Nb<sub>2</sub>Ni<sub>2</sub>Zn (space group P4/mbm, #127) was studied in r²SCAN, where its lightness in the CIE L*a*b* color space equals 81, its CIELAB a* equals 2, its colour coordinate b* equals -1 and its C* value in CIELAB color space equals 2.

Pm-3n W(100) on P42/mnm MgF2(110) was studied in r²SCAN+rVV10 with HSE06 band edges (remark: this method failed a lab check: a barrier's change between two metals on one substrate), where its electron barrier height equals 2.48 eV and its hole barrier height equals 7.16 eV.

Within r²SCAN+rVV10 on a learned potential's paths, aluminum vacancy migration in ordered AlSb<sub>0.5</sub>As<sub>0.5</sub> (space group P-4m2, #115) (ion charge: 3, path: the easiest that leads in all three directions) is found to have a 3D migration barrier of 1.84 eV.

NaAgAu<sub>2</sub>Br<sub>6</sub> (space group P1, #1) was studied in r²SCAN+rVV10, where its Bader volume averaged over Na sites equals 10.3 Å^3, its Bader volume averaged over Ag sites equals 20.5 Å^3, its Bader volume averaged over Au sites equals 23.4 Å^3 and its Bader volume averaged over Br sites equals 34.8 Å^3.

Within r²SCAN+DMFT at 600 K with a fixed double counting, paramagnetic, KTiTe<sub>2</sub> (space group R-3m, #166) (double counting: fixed, bands: r2scan, kelvin: 600) is found to have a paramagnetic DMFT band gap of 0.0 eV, a largest long-lived local moment along one axis in paramagnetic DMFT of 0.87 μ_B and a largest equal-time local moment ⟨m_z²⟩^(1/2) from dynamical mean-field theory (DMFT) of 1.60 μ_B.

the LaMnSbO (110) surface (space group P4/nmm, #129) (terminated by half a plane of MnO over LaSb, from the bulk band edges) was studied in r²SCAN, where its VBM depth below vacuum equals 3.86 eV.

SrAg<sub>2</sub>In (space group Pnma, #62) was studied in r²SCAN, where its E<sub>f</sub> equals -0.32 eV atom⁻¹.

Hf<sub>4</sub>InAsN<sub>2</sub> (space group P-6m2, #187) was studied in r²SCAN, where its partial DOS of Hf 5d states at E<sub>F</sub> per eV and Hf atom equals 0.48, its partial DOS of In 5s states at E<sub>F</sub> per eV and In atom equals 0.041, its partial DOS of In 5p states at E<sub>F</sub> per eV and In atom equals 0.26, its partial DOS of As 4s states at E<sub>F</sub> per eV and As atom equals 0.015, its partial DOS of As 4p states at E<sub>F</sub> per eV and As atom equals 0.071 and its partial DOS of N 2p states at E<sub>F</sub> per eV and N atom equals 0.064.

The (101) surface of LiBH4 (space group P42/m) was studied in r²SCAN (remark: perhaps lowered by a distortion), where its E<sub>surf</sub> equals 0.09 J m-2.

Within rVV10, SeICl (space group P1) is found to have a lowest optical phonon frequency at Γ (imaginary shown as negative) of 29.27 cm^-1.

The (010) surface of Ni3Sn (space group Pmmn) (ending in half a plane of Ni over NiSn) was studied in r²SCAN, where its E<sub>surf</sub> equals 1.88 J m-2.

Within r²SCAN, CaNi<sub>2</sub>AgZn<sub>2</sub> (space group P-3m1, #164) is found to have a lowest optical phonon frequency at Γ (imaginary shown as negative) of 91.10 cm^-1.

ordered CaSe<sub>0.8</sub>Te<sub>0.2</sub> (space group I4/m, #87) (-1% biaxial strain in the (001) plane) was studied in PBEsol, where its lowest optical phonon frequency at Γ (imaginary shown as negative) equals 72.61 cm^-1, its average electronic part of the relative permittivity equals 6.125, its mean long-wavelength refractive index equals 2.475 and its Δn (n<sub>e</sub> − n<sub>o</sub>) equals -0.010.

Within HSE06, Cr<sub>3</sub>Ge (space group Fm-3m, #225) (-0.5% biaxial strain in the (111) plane) is found to have a magnetic moment of 0.50 μB per atom.

Within r²SCAN+rVV10, PrCd<sub>2</sub>Sb (space group P4/mmm, #123) is found to have an E<sub>f</sub> of -0.57 eV atom⁻¹.

Within r²SCAN+U, Cs<sub>2</sub>NaCoF<sub>6</sub> (space group C2/m, #12) is found to have a paramagnetic Curie temperature θ<sub>p</sub> of -0.93 K.

Within r²SCAN+U, MgMn<sub>3</sub>CrO<sub>8</sub> (space group C2/m, #12) is found to have an electron effective mass m* of 1.10 m_e.

Within r²SCAN+D3(BJ), LiScBr4 (space group P2/m) is found to have a lowest optical phonon frequency at Γ (imaginary shown as negative) of 69.37 cm^-1.

Within r²SCAN, the (100) surface of K3Tb(PO4)2 (space group P21/m) (remark: 4f levels left out) is found to have a VBM depth below vacuum of 4.61 eV.

Fe2Pt3Cu (space group P4/mmm) was studied in r²SCAN, where its C<sub>11</sub> equals 351 GPa, its C<sub>12</sub> equals 112 GPa, its C<sub>13</sub> equals 181 GPa, its C<sub>33</sub> equals 278 GPa, its C<sub>44</sub> equals 103 GPa and its C<sub>66</sub> equals 51.5 GPa.

Within r²SCAN+U, Fe<sub>5</sub>(PO<sub>4</sub>)<sub>4</sub> (space group P-1, #2) is found to have a B<sub>0</sub> of 80 GPa.

NaCuPO4 (space group P212121) (at 300 K) was studied in r²SCAN, where its upper cut-off frequency enclosing 50% of the integrated spectral thermal conductivity κ(ω) equals 56 cm^-1 and its upper cut-off frequency enclosing 90% of the integrated spectral thermal conductivity κ(ω) equals 178 cm^-1.

Hydrogen at an interstitial site in ZnCN<sub>2</sub> (zinc cyanamide) (space group I-42d, #122) (in the growth that favours it most) was studied in r²SCAN with HSE06 band edges, where its formation energy in the +1 charge state with the Fermi level at the valence band maximum equals -0.72 eV, its formation energy in the 0 charge state with the Fermi level at the valence band maximum equals 2.36 eV and its formation energy in the -1 charge state with the Fermi level at the valence band maximum equals 4.54 eV.

ScNiAl (space group P-62m, #189) was studied in HSE06 (remark: doubtful: it includes the strain energy of another functional's geometry), where its E<sub>f</sub> equals -0.68 eV atom⁻¹.

β-BaHfP<sub>2</sub>O<sub>8</sub> was studied in HSE06+BSE, where its ground-state direct-exciton binding energy equals 1.057 eV and its BSE refractive index at 589 nm equals 1.791.

Nb<sub>2</sub>CoIr<sub>3</sub> (space group R-3m, #166) was studied in PBEsol+SOC, where its magnetic moment equals 0.08 μB per atom.

NaAlP2S6 (space group C2) was studied in r²SCAN+D3(BJ)-ATM, where its electron effective mass m* equals 0.61 m_e.

Within r²SCAN+U and HSE06, Ba<sub>4</sub>Mn<sub>2</sub>O<sub>7</sub> (space group Cmce, #64) is found to have a total (electronic + ionic) dielectric constant of 15.4.

Within revTPSS, CaPd<sub>2</sub>Ga (space group Pnma, #62) is found to have a magnetic moment of 0.00 μB per atom.

Within r²SCAN, RbLu(SO<sub>4</sub>)<sub>2</sub> (space group P2/c, #13) is found to have a per cent change in a-axis length for a unit-cell volume change of 1 per cent of 0.42, a relative change in lattice constant b (%) for a volume expansion of 1% of 0.10 and a percent c-axis strain at 1% volumetric strain of 0.44.

Within r²SCAN, ScPtCoIn (space group F-43m, #216) is found to have an E<sub>f</sub> of -0.71 eV atom⁻¹.

Within r²SCAN, SrRuO3 (space group P21/m) (at 300 K) is found to have a median mean free path of heat-carrying phonons of 30 nm, a median velocity of the phonons responsible for heat conduction of 3.1 km/s and a κ-weighted median phonon relaxation time of 9.0 ps.